Computed values

Task: estimate the MACE-MPA-0 (machine-learned potential) result for CaK2O4Zr (space group #216).
Answer: unit-cell volume (Z = 4) 874.1 Å³

Q: What does PET-OMAD-S (machine-learned potential) give for NiRuSc2 (space group #123)?
A: The unit-cell volume is 62.32 Å³ and the number of atoms in the cell is 4.